DFT results

Within DFT-r2SCAN, K2Nb2MoSi6N12 (P-62m) is found to have a ρ_calc of 4.36 g/cm³, a decomposition energy (negative if stable) of 76 meV atom⁻¹ and a cohesive energy of the solid of 5.69 eV per atom.